KY2NbO6 in R3; MACE-MPA-0 (machine-learned potential); volume of the unit cell (hexagonal axes): 457.1 Å³; number of atoms in the cell: 30; volume per atom: 15.24 Å³
PtGe3SSe3 in Cm; PET-OMat-S (machine-learned potential); volume of the unit cell: 396.3 Å³; number of formula units Z: 2; volume per atom: 24.77 Å³